Computed values

compound, space group, functional, remark, result
CO2-III, Cmce, LDA, -, cell volume V 148.3 Å³; number of atoms in the cell 12
Mg3Hf2TiPd6, Cmmm, MACE-MPA-0 (machine-learned potential), -, conventional cell volume (Z = 2) 410.7 Å³
rhombohedral Li3VS3Se, R3m, MACE-MPA-0 (machine-learned potential), -, unit cell volume (hexagonal axes) 681.4 Å³; number of atoms in the cell 24; volume per atom 28.39 Å³
tetragonal ZnFeO2, P4/mmm, LDA, -, volume of the conventional unit cell (4 atoms) 37.78 Å³; volume per atom 9.445 Å³
Rb2Li2PuTe4, C2/m, r²SCAN+rVV10, -, cell volume (18 atoms) 597.8 Å³; volume per atom 33.21 Å³
trigonal Sr2SI2, P-3m1, HSE06+D3, -, cell volume 188.7 Å³; number of formula units Z 1; volume per atom 37.74 Å³
tetragonal Na2TlNbO4, I-42m, MACE-MPA-0 (machine-learned potential), doubtful: it relaxed to a cell whose proportions differ from the given one's by over 8%, unit cell volume 287.9 Å³; number of atoms in the cell 16
TaNbRu3, Cmcm, PBEsol, -, volume of the conventional unit cell (20 atoms) 306.5 Å³
rhombohedral In3GaSb4, R3m, MACE-MPA-0 (machine-learned potential), -, volume of the conventional unit cell (hexagonal axes) 828.9 Å³; number of formula units Z 3
tetragonal CdAl4Sb4S, I-4, r²SCAN+rVV10, -, unit-cell volume 556.6 Å³; number of atoms in the cell 20
LuZr3N4, Pm-3m, MACE-MPA-0 (machine-learned potential), -, volume of the unit cell (Z = 1) 98.34 Å³; volume per atom 12.29 Å³
hexagonal Y3CuIn2Al3, P-62m, BLYP, -, cell volume V (Z = 1) 207.5 Å³
α-NaAlO2, R-3m, r2SCAN, -, volume of the conventional unit cell (hexagonal axes) 112.7 Å³; number of atoms in the cell 12
tetragonal Sr2ZrTiO6, P4mm, rSCAN, -, conventional cell volume 132.0 Å³; number of formula units Z 1; volume per atom 13.20 Å³
monoclinic digallium trisulfide, -, PBE, -, cell volume 454.7 Å³; number of atoms in the cell 20; volume per atom 22.73 Å³
LaScTcO6, C2, r2SCAN, -, cell volume V 481.3 Å³; number of formula units Z 4
Ce2ZrO6, P-3m1, PBE, -, cell volume 115.0 Å³; number of atoms in the cell 9
monoclinic MgZn2O3, Cm, PBEsol, -, volume of the unit cell (24 atoms) 284.6 Å³
B1 common salt, -, MACE-MPA-0 (machine-learned potential), -, conventional cell volume (8 atoms) 186.5 Å³
rhombohedral mercury monoxide, R3m, PBEsol, -, "cell volume (hexagonal axes, 30 atoms) 516.1 Å³"
rhombohedral Cd2SeTe, R3m, bond-order (force field), -, "volume of the unit cell (hexagonal axes, 12 atoms) 367.9 Å³; volume per atom 30.66 Å³"
Ti2AlC MAX phase, P63/mmc, MS-PBEl, -, unit cell volume (8 atoms) 112.1 Å³
L10 NiPt, -, r²SCAN-L, -, unit-cell volume (2 atoms) 26.72 Å³
trigonal In2AlAs3, P3m1, PBE, -, cell volume V (Z = 1) 166.4 Å³